Computed values

ZnBe2Te3 (No. 9), at 300 K | r2SCAN | κL ∥ a (within one 100 nm grain): 6.9 W m⁻¹ K⁻¹ | lattice thermal conductivity along the b axis within a single 100 nm grain: 5.9 W m⁻¹ K⁻¹ | phonon thermal conductivity in the c direction inside one 100 nm grain: 7.0 W m⁻¹ K⁻¹
MgMn5O8 (No. 119), at 600 K | r²SCAN+U | κL ∥ a (within one 100 nm grain): 6.0 W m⁻¹ K⁻¹ | lattice thermal conductivity along the b axis within a single 100 nm grain: 6.0 W m⁻¹ K⁻¹ | phonon thermal conductivity in the c direction inside one 100 nm grain: 2.9 W m⁻¹ K⁻¹
ordered Mg0.5Zn0.5Se (No. 31), at 300 K | r²SCAN+rVV10 | κL ∥ a (within one 100 nm grain): 7.4 W m⁻¹ K⁻¹ | lattice thermal conductivity along the b axis within a single 100 nm grain: 5.4 W m⁻¹ K⁻¹ | phonon thermal conductivity in the c direction inside one 100 nm grain: 6.0 W m⁻¹ K⁻¹
CsLuW2O8 (No. 13), at 300 K | r2SCAN | κL ∥ a (within one 100 nm grain): 0.57 W m⁻¹ K⁻¹ | lattice thermal conductivity along the b axis within a single 100 nm grain: 1.6 W m⁻¹ K⁻¹ | phonon thermal conductivity in the c direction inside one 100 nm grain: 2.8 W m⁻¹ K⁻¹
K2NaBP2 (No. 12), at 300 K | r²SCAN+rVV10 | κL ∥ a (within one 100 nm grain): 0.73 W m⁻¹ K⁻¹ | lattice thermal conductivity along the b axis within a single 100 nm grain: 1.1 W m⁻¹ K⁻¹ | phonon thermal conductivity in the c direction inside one 100 nm grain: 0.94 W m⁻¹ K⁻¹
AgZnInSe3 (No. 8), at 300 K | r²SCAN+rVV10 | κL ∥ a (within one 100 nm grain): 0.83 W m⁻¹ K⁻¹ | lattice thermal conductivity along the b axis within a single 100 nm grain: 1.4 W m⁻¹ K⁻¹ | phonon thermal conductivity in the c direction inside one 100 nm grain: 0.76 W m⁻¹ K⁻¹
ordered Mg0.5Hg0.5O (No. 15), at 300 K | r2SCAN | κL ∥ a (within one 100 nm grain): 8.3 W m⁻¹ K⁻¹ | lattice thermal conductivity along the b axis within a single 100 nm grain: 8.0 W m⁻¹ K⁻¹ | phonon thermal conductivity in the c direction inside one 100 nm grain: 10 W m⁻¹ K⁻¹
La5V2O12 (No. 5), at 300 K | r²SCAN+U | κL ∥ a (within one 100 nm grain): 2.1 W m⁻¹ K⁻¹ | lattice thermal conductivity along the b axis within a single 100 nm grain: 1.9 W m⁻¹ K⁻¹ | phonon thermal conductivity in the c direction inside one 100 nm grain: 1.6 W m⁻¹ K⁻¹
BaSrZnS3 (No. 62), at 300 K | r²SCAN+rVV10 | κL ∥ a (within one 100 nm grain): 1.7 W m⁻¹ K⁻¹ | lattice thermal conductivity along the b axis within a single 100 nm grain: 2.5 W m⁻¹ K⁻¹ | phonon thermal conductivity in the c direction inside one 100 nm grain: 1.4 W m⁻¹ K⁻¹
Ga2Al4O9 (No. 165), at 600 K | r2SCAN | κL ∥ a (within one 100 nm grain): 5.3 W m⁻¹ K⁻¹ | lattice thermal conductivity along the b axis within a single 100 nm grain: 5.3 W m⁻¹ K⁻¹ | phonon thermal conductivity in the c direction inside one 100 nm grain: 5.6 W m⁻¹ K⁻¹
ordered Mg0.5Cd0.5S (No. 33), at 300 K | r2SCAN | κL ∥ a (within one 100 nm grain): 2.6 W m⁻¹ K⁻¹ | lattice thermal conductivity along the b axis within a single 100 nm grain: 2.8 W m⁻¹ K⁻¹ | phonon thermal conductivity in the c direction inside one 100 nm grain: 2.9 W m⁻¹ K⁻¹
RbLiO (No. 62), at 300 K | r2SCAN | κL ∥ a (within one 100 nm grain): 1.1 W m⁻¹ K⁻¹ | lattice thermal conductivity along the b axis within a single 100 nm grain: 5.4 W m⁻¹ K⁻¹ | phonon thermal conductivity in the c direction inside one 100 nm grain: 0.66 W m⁻¹ K⁻¹
PdSnSe3 (No. 12), at 300 K | r²SCAN+rVV10 | κL ∥ a (within one 100 nm grain): 0.72 W m⁻¹ K⁻¹ | lattice thermal conductivity along the b axis within a single 100 nm grain: 10 W m⁻¹ K⁻¹ | phonon thermal conductivity in the c direction inside one 100 nm grain: 0.59 W m⁻¹ K⁻¹
MgAl2TeSe3 (No. 1), at 300 K | r²SCAN+rVV10 | κL ∥ a (within one 100 nm grain): 3.4 W m⁻¹ K⁻¹ | lattice thermal conductivity along the b axis within a single 100 nm grain: 3.6 W m⁻¹ K⁻¹ | phonon thermal conductivity in the c direction inside one 100 nm grain: 4.4 W m⁻¹ K⁻¹
La4NiCo3O12 (P-1), at 600 K | r²SCAN+U | κL ∥ a (within one 100 nm grain): 2.1 W m⁻¹ K⁻¹ | lattice thermal conductivity along the b axis within a single 100 nm grain: 2.0 W m⁻¹ K⁻¹ | phonon thermal conductivity in the c direction inside one 100 nm grain: 1.6 W m⁻¹ K⁻¹
Ba2SnS3F2 (No. 62), at 300 K | r2SCAN | κL ∥ a (within one 100 nm grain): 2.1 W m⁻¹ K⁻¹ | lattice thermal conductivity along the b axis within a single 100 nm grain: 1.4 W m⁻¹ K⁻¹ | phonon thermal conductivity in the c direction inside one 100 nm grain: 1.4 W m⁻¹ K⁻¹